Compound, Symmetry, Case, Theory, Formation energy E_f [eV]
La3YO6, Ia-3, "neutral La vacancy, La-rich", r2SCAN meta-GGA, 12.58
Ba5Ga5Sn, P-6m2, "V_Ga[0] center, site 3k at 0.81 0.19 0.5, Ga-rich", r2SCAN meta-GGA, 1.42